Simulation summary

We ran DFT-PBEsol on Ti2Mg [Cmcm] and found that its lowest zone-centre optic mode frequency (negative when imaginary) is -84.93 cm^-1.